LDA gives bronze-phase TiO2 a volume of the unit cell (Z = 8) of 276.1 Å³ and a volume per atom of 11.51 Å³.
r2SCAN predicts that Ag2ScRuO5 (space group P-1) has a unit cell volume (36 atoms) of 488.2 Å³ and a volume per atom of 13.56 Å³.